First-principles data

Compound & Space group & Case & Theory & Paramagnet's gap by DMFT on the frontier bands [eV] & Paramagnet's lasting local moment along one axis by DMFT on the frontier bands [μB] & Instantaneous local moment along one axis by DMFT on the frontier bands [μB] \\
\hline
vanadium(III) oxyfluoride & No. 31 & kelvin: 600 & PBEsol+DMFT on the frontier bands at 600 K, paramagnetic & 1.9 & 2 & 1.99 \\